DFT results

Crystal; Symmetry; Functional; Result
CuSbAs2; I-42d; r2SCAN+rVV10; "isochoric molar heat capacity at 50 K 34.4 J/(mol K); isochoric molar heat capacity at 100 K 67.2 J/(mol K); isochoric molar heat capacity at 200 K 89.2 J/(mol K); isochoric molar heat capacity at 298 K 94.8 J/(mol K); isochoric molar heat capacity at 600 K 98.4 J/(mol K); isochoric molar heat capacity at 1000 K 99.2 J/(mol K)"
Ag5S2F; Cm, #8; r²SCAN; "ΔE_hull 46 meV per atom; E_coh 2.99 eV per atom; electronic density of states at the Fermi level N(E_F) 0.07 per eV per atom; unenhanced Sommerfeld coefficient γ 1.44 mJ/(mol K²); theoretical density 7.25 g cm⁻³"
Au4Ga2Sn5; C2/m, #12; r²SCAN; "ΔE_hull 77 meV per atom; E_coh 3.31 eV per atom; electronic density of states at the Fermi level N(E_F) 0.40 per eV per atom; unenhanced Sommerfeld coefficient γ 10.3 mJ/(mol K²); theoretical density 10.19 g cm⁻³; heat of formation with spin-orbit effects included -0.073 eV per atom"
Ti3Te2Se; R32; PBEsol+DMFT; Sommerfeld coefficient γ 3.366 mJ/(mol K²)